Simulation summary

DFT-PBEsol run on Cs2KRbTe4Se2 in Cm finished: unit cell volume = 772.3 Å³, number of formula units Z = 2
DFT-PBE run on ZnGa2S2Se2 in Cmm2 finished: unit cell volume = 324.8 Å³, number of atoms in the cell = 14